Ca2FeTaO6 (P4/mmm) was studied in mBEEF, where its volume of the unit cell equals 122.6 Å³, its number of atoms in the cell equals 10 and its volume per atom equals 12.26 Å³.
Within LDA, Heusler Co2FeSn is found to have a volume of the unit cell (16 atoms) of 197.7 Å³.
MoNbO4 (P-421m) was studied in r²SCAN, where its volume of the unit cell equals 136.8 Å³ and its number of formula units Z equals 2.
V2O(PO4) (Fddd) was studied in GGA-PBE, where its volume of the unit cell equals 727.0 Å³ and its number of atoms in the cell equals 64.
NbMo4Cr (P4/mmm) was studied in r2SCAN+rVV10, where its volume of the unit cell equals 91.33 Å³ and its number of atoms in the cell equals 6.
CuPtAsI (P3m1) was studied in SevenNet-0 (machine-learned potential), where its volume of the unit cell equals 83.66 Å³ and its number of formula units Z equals 1.
Within PET-MAD-S 1.6 (machine-learned potential), W3Mo5 (Fmmm) is found to have a volume of the unit cell (32 atoms) of 507.9 Å³.
Within PET-OMat-S (machine-learned potential), Rb2CaThSe4 (P2/m) is found to have a volume of the unit cell (Z = 1) of 265.2 Å³.